Simulation summary

Within PET-OMat-S (machine-learned potential), zinc-blende BeSe (F-43m) is found to have a unit cell volume (8 atoms) of 138.9 Å³.
orthorhombic BaSr₂Ca₁₀ (Fmmm, #69) was studied in r²SCAN, where its unit cell volume (52 atoms) equals 2568 Å³.
rhombohedral Al₆BAs₇ (R3m, #160) was studied in PET-OMat-S (machine-learned potential), where its cell volume V (hexagonal axes, 42 atoms) equals 934.0 Å³.
hexagonal TaMoN₂ (P6̄m2, #187) was studied in BLYP, where its unit cell volume equals 87.82 Å³ and its number of atoms in the cell equals 8.
Within vdW-DF2, TiHfPtSe6 (P312) is found to have a cell volume (Z = 1) of 237.4 Å³.
orthorhombic Fe₂PtCo (Pmmm, #47) was studied in EAM (force field), where its unit-cell volume (Z = 1) equals 47.75 Å³.
monoclinic Fe₂O₃ (C2/m, #12) was studied in r2SCAN+U, where its unit cell volume (Z = 4) equals 220.6 Å³.
Within PET-OMAD-S (machine-learned potential), tetragonal Ga₂Se₂Te (I4₁md, #109) is found to have a conventional cell volume (20 atoms) of 563.2 Å³ and a volume per atom of 28.16 Å³.